Simulation summary

* (PH$_{3}$Cl$_{2}$)(ICl) in P-1: r²SCAN+D4 cell volume V 341.8 Å³, number of atoms in the cell 16
* HfZrTiNi in I4/mmm: PBEsol cell volume V (16 atoms) 278.1 Å³
* Ba$_{4}$SbTe$_{2}$Cl in I4/mmm: r²SCAN+D3(BJ) cell volume V (16 atoms) 668.3 Å³
* PbSiGe2 in R3m: PET-OMAD-S (machine-learned potential) cell volume V (hexagonal axes) 312.9 Å³, number of atoms in the cell 12, volume per atom 26.08 Å³
* BaPtSi in P-6m2: PBE cell volume V (3 atoms) 77.52 Å³
* HfTi$_{3}$Si$_{3}$Ge in Pm: PBE cell volume V 126.7 Å³, number of formula units Z 1, volume per atom 15.84 Å³
* tetragonal scheelite BiVO4 in I41/a: AM05+U cell volume V 305.6 Å³, number of atoms in the cell 24
* AgBS2 in I-42d: r²SCAN cell volume V 258.2 Å³, number of formula units Z 4
* Sr$_{2}$CoPd$_{3}$Ga$_{4}$ in P-4m2: PBEsol cell volume V 188.7 Å³, number of atoms in the cell 10, volume per atom 18.87 Å³
* PrBi2O4I in P4/mmm: r²SCAN cell volume V 155.7 Å³, number of formula units Z 1
* NaLaZr$_{2}$O$_{6}$ in Imm2: SevenNet-0+D3(BJ) (machine-learned potential) cell volume V 273.3 Å³, number of formula units Z 2
* NaIrIn$_{5}$ in P4/mmm: r²SCAN cell volume V 161.0 Å³, number of formula units Z 1
* Ru$_{2}$Ir$_{2}$Co$_{5}$Pt in C2/m: MACE-MPA-0 (machine-learned potential) cell volume V (20 atoms) 259.8 Å³
* NbW$_{2}$Mo$_{8}$ in C2/m: PBEsol cell volume V (22 atoms) 342.4 Å³, volume per atom 15.56 Å³
* TiMnSe8 in P422: MACE-MPA-0 (machine-learned potential) cell volume V (10 atoms) 231.3 Å³
* Ca$_{2}$ScAuS$_{6}$ in Fm-3m: BEEF-vdW cell volume V 933.2 Å³, number of formula units Z 4
* Cd$_{6}$MgS$_{7}$ in R3m: PET-MAD-S 1.6 (machine-learned potential) cell volume V (hexagonal axes, Z = 3) 1049 Å³, volume per atom 24.98 Å³
* Ru$_{2}$PtNi in P4/mmm: PBE cell volume V (4 atoms) 54.65 Å³
* β-disilver selenide: PBEsol cell volume V (12 atoms) 228.6 Å³
* MoAlSi in P3$_{2}$12: r²SCAN cell volume V 127.4 Å³, number of formula units Z 3
* Cs$_{2}$Ag$_{3}$Cu$_{3}$Ge$_{8}$Si$_{6}$S$_{24}$ in P2: r²SCAN+rVV10 cell volume V 998.7 Å³, number of formula units Z 1
* Ga2SiSe in I-42d: HSE06 cell volume V 371.2 Å³, number of formula units Z 4
* RuSn$_{2}$ in I4/mcm: SevenNet-l3i5 (machine-learned potential) cell volume V 240.9 Å³, number of formula units Z 4
* Ag2In2GeSe6 in Cc: vdW-DF2 cell volume V (44 atoms) 1337 Å³